Within PBEsol, Pt4Al5Si3 (P-43m) is found to have a total magnetic moment of 0.00 μB per formula unit. HfVI6 (P-31m) was studied in LDA (remark: not the ground state), where its total magnetic moment equals 2.82 μB per formula unit. CaCrSnO5 (C2/c) was studied in r2SCAN (remark: another spin order may be lower), where its total magnetic moment equals 2.0 μB per formula unit. Within r2SCAN, GdIn4 (P21/m) (remark: another spin order may be lower) is found to have a total magnetic moment of 7.32 μB per formula unit.